crystal; symmetry; functional; remark; result
Sc3SbTe2; Immm; r²SCAN; -; "volume of the conventional unit cell 306.4 Å³; number of atoms in the cell 12"
In4SeS3; Pm, no. 6; PET-MAD-S 1.6 (machine-learned potential); doubtful: it relaxed to a cell whose proportions differ from the given one's by over 8%; "volume of the conventional unit cell 203.3 Å³; number of atoms in the cell 8; volume per atom 25.41 Å³"
OsNa2F7; P-1, no. 2; r²SCAN; -; "volume of the conventional unit cell 908.4 Å³; number of formula units Z 6"
ZrSr6O8; Fm-3m, no. 225; PBEsol; -; "volume of the conventional unit cell 1028 Å³; number of formula units Z 4; volume per atom 17.14 Å³"
Li2CsAs; R-3m, no. 166; PBEsol; -; "volume of the conventional unit cell (hexagonal axes) 318.1 Å³; number of formula units Z 3"
gamma-Y2Si2O7; -; PBEsol; -; "volume of the conventional unit cell (22 atoms) 282.1 Å³; volume per atom 12.82 Å³"
Zr3Ru2Ir; P4/mmm; SevenNet-0 (machine-learned potential); -; volume of the conventional unit cell (6 atoms) 107.2 Å³
Sc4Se5S; Pm, no. 6; r²SCAN; -; "volume of the conventional unit cell 243.0 Å³; number of atoms in the cell 10; volume per atom 24.30 Å³"
SrCaCoAlO5; P212121; r²SCAN; -; "volume of the conventional unit cell 449.6 Å³; number of atoms in the cell 36; volume per atom 12.49 Å³"
Ga4P2AsSb; I-4, no. 82; PBEsol; -; "volume of the conventional unit cell 361.5 Å³; number of atoms in the cell 16"
ScAsS; P3m1, no. 156; r²SCAN; -; "volume of the conventional unit cell 318.2 Å³; number of atoms in the cell 15; volume per atom 21.21 Å³"
Co4NbSc; F-43m, no. 216; r²SCAN; -; "volume of the conventional unit cell 303.1 Å³; number of formula units Z 4"